Crystal & Theory & Remark & Result \\
\hline
hexagonal YGa2(0001)/rhombohedral Bi3Se4(0001) stack & r2SCAN+rVV10 & - & work of separation 2.48 J/m²; shortest distance across 2.87 Å; contact potential -1.49 eV \\
orthorhombic ZrGe2(001)/hexagonal Ti5Si3(10-10) stack & r2SCAN+rVV10 & - & work of separation 3.68 J/m²; shortest distance across 2.61 Å; contact potential 0.582 eV \\
Fm-3m ScSb(100) on C2/c Bi2Se3O10(110), fit 2 & r2SCAN+rVV10 & this method failed a lab check: work of separation & work of separation 0.733 J/m² \\
Ru(0001) in contact with KCl(001) (rock salt type) & r2SCAN+rVV10 & this method failed a lab check: a work of adhesion's change between two substrates & work of separation 0.47 J/m²; work of adhesion (at most twice the metal's surface energy) 0.47 J/m²; contact angle 149 degrees \\
orthorhombic LaLuO3(100)/cubic ScNiSb(110) stack, coincidence cell 2 & r2SCAN+rVV10 & - & work of separation 2.12 J/m²; shortest distance across 1.95 Å; interface dipole -0.981 eV \\
cubic TbZn(100)/cubic Al(100) stack & r2SCAN+rVV10 & - & work of separation 2.42 J/m²; shortest distance across 2.87 Å; contact potential -1.14 eV \\
cubic Sr3SnO(110)/orthorhombic SrSn(010) stack & r2SCAN+rVV10 & - & work of separation 0.582 J/m²; shortest distance across 3.29 Å; contact potential -0.237 eV \\
tetragonal TiAl(110)/tetragonal Pb2ZrTiO6(110) [perovskite (100)] stack & r2SCAN+rVV10 & this method failed a lab check: work of separation & work of separation 2.08 J/m² \\
P63mc MoN(10-10) on Pm-3m Ti3AlC(100) & r2SCAN+rVV10 & - & work of separation 4.46 J/m²; shortest distance across 1.85 Å; contact potential -0.203 eV \\
cubic Bi2Ir2O7(111)/cubic Ra(111) stack & r2SCAN+rVV10 & - & work of separation 2.71 J/m²; shortest distance across 2.47 Å; contact potential 3.49 eV \\
R-3m PdCoO2(0001) on Fm-3m NdSb(100), fit 2 & r2SCAN+rVV10 & - & work of separation 3.27 J/m²; shortest distance across 2.51 Å; contact potential 0.564 eV \\
tetragonal IrO2(100)/rhombohedral Bi(01-12) stack & r2SCAN+rVV10 & - & work of separation 1.75 J/m²; shortest distance across 2.20 Å; contact potential 2.15 eV \\
P-3m1 SnS2(0001) on P-6m2 GaSe(0001) & r2SCAN+rVV10 & - & work of separation 0.267 J/m²; shortest distance across 3.70 Å; interface dipole 0.211 eV \\
I41/a NbO2(100) on P63/mmc Sc2O2S(0001) & r2SCAN+rVV10 & - & work of separation 0.91 J/m²; shortest distance across 1.99 Å; interface dipole 0.15 eV \\
tetragonal YSi2(001)/hexagonal Co(10-10) stack & r2SCAN+rVV10 & - & work of separation 3.47 J/m²; shortest distance across 2.23 Å; contact potential -0.230 eV \\
cubic NaCl(100)/cubic ZrOS(100) stack & r2SCAN+rVV10 & - & work of separation 0.887 J/m²; shortest distance across 2.41 Å; interface dipole -0.594 eV \\